Calculated properties

| compound | space group | system | method | remark | result |
|---|---|---|---|---|---|
| a-Ge$_6$Se$_{54}$Si$_{15}$Te$_{25}$ | - | - | r2SCAN+rVV10 | a learned potential made the glass | isochoric specific heat capacity from harmonic phonons at 100 K 0.201 J/g·K; isochoric specific heat capacity from harmonic phonons at 150 K 0.238 J/g·K; isochoric specific heat capacity from harmonic phonons at 200 K 0.258 J/g·K; isochoric specific heat capacity from harmonic phonons at 250 K 0.271 J/g·K; isochoric specific heat capacity from harmonic phonons at 300 K 0.279 J/g·K; isochoric specific heat capacity from harmonic phonons at 400 K 0.287 J/g·K |
| monoclinic sodium copper chromium sulfide (NaCuCrS$_3$) | P2$_1$/m | - | r2SCAN + spin-orbit coupling | - | Cu orbital moment for magnetization along the b axis 0.018 μB |
| rhombohedral Ag$_4$GeP$_{10}$ | R3m | - | r2SCAN meta-GGA | - | germanium electric field gradient (V$_{zz}$) -6.07 ×10²¹ V/m²; Ge-site field-gradient asymmetry parameter 0.00; Ge quadrupolar coupling constant C$_Q$ (absolute value) 28.8 MHz; position of the highest-frequency peak in the germanium NQR spectrum 4.79 MHz |
| tetragonal scandium rhodium palladium phosphide (Sc$_3$Rh$_5$Pd$_2$P$_2$) | I4/mmm | - | r2SCAN meta-GGA | - | unscreened free-carrier plasma energy ħω_p 3.68 eV; minimum unscreened plasma energy over polarizations 3.07 eV; lowest plasmon energy 8.21 eV; solar absorptivity of the opaque material 43 %; luminous transmittance of a 10 nm thick film 20 %; hyperbolic bandwidth 0.00 eV |
| orthorhombic barium bismuth tin fluoride (BaBiSnF$_7$) | P2$_1$2$_1$2$_1$ | - | r2SCAN meta-GGA | - | net magnetization 0.00 μB per atom |
| hexagonal iron scandium aluminum oxide (FeSc$_2$AlO$_6$) | P$\bar{6}$m2 | (0001) slab | r2SCAN+U | may be polar | surface energy 1.53 J/m^2 |
| hexagonal Ni$_3$PdInBi intermetallic | P$\bar{6}$m2 | - | HSE06 hybrid DFT | - | heat of formation -0.02 eV per atom |
| cubic titanium niobium nitride (Ti$_3$NbN$_4$) | Pm$\bar{3}$m | (110) slab, terminated by half a layer of Ti$_2$N$_2$ over TiNbN$_2$ | r2SCAN meta-GGA | - | vacuum work function 2.97 eV |
| orthorhombic TaIr intermetallic | Pmma | (100) slab, 6.9 Å slab | DFT (PBEsol) | - | computed electronic band gap 0.00 eV |
| monoclinic C$_4$H$_8$N$_6$O$_2$ | P2$_1$/c | - | r2SCAN+rVV10 shifted to the HSE06 gap | - | refractive index in the long-wavelength limit 1.74; electronic dielectric constant 3.02; n(589 nm) 1.77; long-wavelength refractive-index anisotropy 0.344; birefringence at a wavelength of 589 nm 0.369; Abbe value 33 |
| PtAlCrSe4 | P21/m | - | r2SCAN+rVV10 | the magnetic order is undecided | largest local moment 2.98 μB; magnetisation μ$_{0M}$ 0.23 T; ferromagnetic stabilization energy relative to the lowest competing magnetic order 0.0 meV per magnetic atom |
| monoclinic Sc$_6$PN$_2$S$_3$ | C2/m | - | r2SCAN meta-GGA | - | reflection dip wavelength λ$_{dip}$ 560 nm; R at the reflectance dip 20 % |
| tetragonal ordered Sr$_{0.8}$Ca$_{0.2}$O(001) | I4/m | terminated by Sr$_4$CaO$_5$ over Sr$_4$CaO$_5$, from the bulk band edges | HSE06 hybrid DFT | - | surface EA -0.25 eV |
| UCo2Ge2 | I4/mmm | - | r2SCAN meta-GGA | - | magnetisation μ$_{0M}$ 0.042 T; P(E$_F$) 11 % |
| triclinic FeKH$_4$P$_4$O$_{14}$ | P$\bar{1}$ | - | HSE06 hybrid DFT | - | computed electronic band gap 4.39 eV |
| rhombohedral zinc iron vanadium oxide (Zn$_2$FeV$_3$O$_8$) | R$\bar{3}$m | - | r2SCAN+U | - | vanadium electric field gradient (V$_{zz}$) -8.14 ×10²¹ V/m²; V-site field-gradient asymmetry parameter 0.21; V quadrupolar coupling constant C$_Q$ (absolute value) 10.2 MHz; position of the highest-frequency peak in the vanadium NQR spectrum 2.18 MHz |